First-principles data

| crystal | space group | case | method | remark | result |
|---|---|---|---|---|---|
| Y<sub>8</sub>Sb<sub>3</sub>Te<sub>4</sub>S | R-3m | - | r2SCAN+rVV10 | - | Te 5s electron count per atom (filled states) 1.6; barycentre of the filled part of the Te 5s band referenced to the Fermi energy -12.57 eV; Te 5p electron count per atom (filled states) 4.6; barycentre of the filled part of the Te 5p band referenced to the Fermi energy -4.20 eV; S 3p electron count per atom (filled states) 4.6; barycentre of the filled part of the S 3p band referenced to the Fermi energy -5.39 eV |
| YW4Cu3O12 | Im-3 | - | optB88-vdW | - | density of states N(E) averaged over approximately E<sub>F</sub> ± 0.4 eV 0.478 states/eV per atom |
| Ba<sub>2</sub>Sr<sub>2</sub>Hg<sub>3</sub>Ga | Pmm2 | 1 + 1 superlattice | HSE03 | - | density of states N(E) averaged over approximately E<sub>F</sub> ± 0.4 eV 0.773 states/eV per atom |
| FeZrF<sub>7</sub> | P4/mbm | - | r2SCAN+U+rVV10 | - | site magnetic moment (max.) 4.04 Bohr magnetons; magnetization 0.00 T; energy of the lowest non-ferromagnetic order relative to the ferromagnetic state -74 meV per magnetic atom |
| BaAgSb | P63/mmc | - | r2SCAN+rVV10 shifted to the HSE06 gap | - | static index of refraction (electronic only) 3.43; optical dielectric constant 11.7; refractive index at 589 nm 5.31; double refraction at long wavelengths 0.621; optical birefringence at 589 nm 1.794; optical absorption edge at 1 μm⁻¹ (direct transitions only) 1.14 eV |
| HfP2 | Pnma | electrons | r2SCAN + SOC | The undoped crystal's own electrons and holes change the coefficient by 10 μV/K or more up to 10²¹ per cm³ at 300 K, up to 10²¹ at 600 K and up to 10²¹ at 900 K, and the second set's often at heavier doping and lower temperature too. Those values hang on the overlap, and on giving electrons and holes the same relaxation time. r2SCAN can close a real gap. HSE06 gives these bands no gap | thermoelectric power at 600 K and a carrier density of 1e+18 cm⁻³ -3 uV/K; thermoelectric power at 600 K and a carrier density of 1e+19 cm⁻³ -3 uV/K; thermoelectric power at 600 K and a carrier density of 1e+20 cm⁻³ -4 uV/K; thermoelectric power at 600 K and a carrier density of 1e+21 cm⁻³ -19 uV/K |
| GaAsSb (Sb fraction 0.0625)/Zn<sub>0.25</sub>Cd<sub>0.75</sub>S<sub>0.8125</sub>Se<sub>0.1875</sub> on a (110) Ge substrate | - | - | HSE06 + SOC | - | VBM of GaAs<sub>0.9375</sub>Sb<sub>0.0625</sub> relative to Zn<sub>0.25</sub>Cd<sub>0.75</sub>S<sub>0.8125</sub>Se<sub>0.1875</sub> 1.328 eV; computed band gap E<sub>g</sub> of GaAs<sub>0.9375</sub>Sb<sub>0.0625</sub> 1.147 eV; computed band gap E<sub>g</sub> of Zn<sub>0.25</sub>Cd<sub>0.75</sub>S<sub>0.8125</sub>Se<sub>0.1875</sub> 2.071 eV |
| HgZnC<sub>4</sub>N<sub>4</sub>S<sub>4</sub> | I-4 | - | PBEsol | - | ε<sub>s</sub> 5.1 |
| Zr<sub>2</sub>Co<sub>4</sub>Ga<sub>3</sub> | Cmce | - | r2SCAN + SOC | - | Zr orbital magnetic moment (spin quantization axis along a) -0.003 Bohr magnetons |
| MgI<sub>2</sub> | R-3m | - | rVV10 | - | electron effective mass 0.62 m_0 |
| Ge<sub>4</sub>Se<sub>9</sub> | Pca2<sub>1</sub> | Sb dopant on a Se site, site 4a at 0.15 0.34 0.48 | r2SCAN+rVV10 with HSE06 band edges | - | number of unpaired electrons in the +1 charge state 0.00; number of unpaired electrons in the 0 charge state 1; number of unpaired electrons in the -1 charge state 0.00 |
| Pd<sub>5</sub>Au<sub>2</sub>Sn | I4/mmm | - | r2SCAN | - | Drude plasma frequency 3.43 eV; rms electron group velocity at E<sub>F</sub> 6.56 ×10⁵ m/s; resistivity–mean free path product (ρλ) 28.6 ×10⁻¹⁶ Ω m²; plasma frequency along the direction where it is lowest 3.32 eV; plasma frequency along the direction where it is highest 3.49 eV; ρ<sub>0λ</sub> along the best axis 27.2 ×10⁻¹⁶ Ω m² |
| La<sub>3</sub>Cu<sub>4</sub>Ga<sub>4</sub> | Immm | - | r2SCAN | - | Drude plasma frequency 3.70 eV; rms electron group velocity at E<sub>F</sub> 3.74 ×10⁵ m/s; resistivity–mean free path product (ρλ) 14.4 ×10⁻¹⁶ Ω m²; plasma frequency along the direction where it is lowest 2.77 eV; plasma frequency along the direction where it is highest 4.25 eV; ρ<sub>0λ</sub> along the best axis 10.3 ×10⁻¹⁶ Ω m² |
| VCo2B4 | Immm | (101) surface, no spin | r2SCAN | - | surface energy per unit area 2.71 J/m^2 |
| ScMnCoC<sub>2</sub> | I-4m2 | - | r2SCAN | - | perceptual lightness L* 77; a* value -4; CIELAB b* 13; chroma (C*<sub>ab</sub>) 14 |
| NH<sub>4</sub>Ni(HCO<sub>2</sub>)Cl<sub>2</sub> | C2/c | - | r2SCAN+U+rVV10 | - | energy above the convex hull 50 meV atom⁻¹; ρ 2.36 g cm⁻³ |
| Cs2AuCdI | P4/nmm | at 8 GPa | PBEsol | without LO-TO splitting | highest optical phonon frequency at Γ 144 cm⁻¹ |
| ScAsS<sub>3</sub> | Pnma | native S interstitial, in the growth that favours it most | r2SCAN+rVV10 with HSE06 band edges | further charges may be stable | E<sub>f</sub>(q = +4, E<sub>F</sub> = E<sub>VBM</sub>) -0.13 eV; E<sub>f</sub>(q = +3, E<sub>F</sub> = E<sub>VBM</sub>) -0.25 eV; E<sub>f</sub>(q = +2, E<sub>F</sub> = E<sub>VBM</sub>) -0.38 eV; E<sub>f</sub>(q = +1, E<sub>F</sub> = E<sub>VBM</sub>) 0.45 eV; E<sub>f</sub>(q = 0, E<sub>F</sub> = E<sub>VBM</sub>) 1.17 eV; E<sub>f</sub>(q = -1, E<sub>F</sub> = E<sub>VBM</sub>) 3.54 eV |
| Sc<sub>4</sub>NiRh<sub>2</sub>Au | R-3m | - | r2SCAN | - | Sc 3d electron count per atom (filled states) 1.8; barycentre of the filled part of the Sc 3d band referenced to the Fermi energy -2.44 eV; Ni 3d electron count per atom (filled states) 8.9; barycentre of the filled part of the Ni 3d band referenced to the Fermi energy -1.99 eV; Rh 4d electron count per atom (filled states) 8.5; barycentre of the filled part of the Rh 4d band referenced to the Fermi energy -2.76 eV |
| CaAc<sub>2</sub>B<sub>10</sub>O<sub>19</sub> | C2 | - | r2SCAN | - | average Bader charge of Ca 1.67 e; average Bader charge of Ac 2.41 e; average Bader charge of B 2.43 e; average Bader charge of O -1.62 e |
| PbTi<sub>2</sub>O<sub>6</sub> | C2/m | - | r2SCAN+U | - | K<sub>0</sub> 159 GPa |
| AgCrSe<sub>2</sub> | R3m | - | r2SCAN | - | computed band gap of the nonpolar reference structure 0.29 eV |
| Ca3AuZn | C2/m | - | r2SCAN | - | density of states at the Fermi level 0.68 per eV per atom |
| orthorhombic Nb2WCN2 | Amm2 | - | PBEsol | - | softest optical mode frequency at q = 0 (negative if unstable) 158.2 cm⁻¹ |